First-principles data

When Ti2Ni4Al3 in No. 164 is calculated with r²SCAN, the energy above the ground-state hull is 91 meV per atom, the atomisation energy per atom is 4.85 eV atom⁻¹, the density of states at the Fermi energy is 0.62 per eV per atom, the γ_band is 13.05 mJ/(mol K²) and the D_calc is 5.89 g/cc.